When Sb2Se2BrCl (#6) is calculated with rev-vdW-DF2, the cell volume V (6 atoms) is 173.9 Å³.

We ran DFT (r2SCAN) on Y2Ni3RhSi4 (#115) and found that its cell volume V is 149.8 Å³, its number of atoms in the cell is 10 and its volume per atom is 14.98 Å³.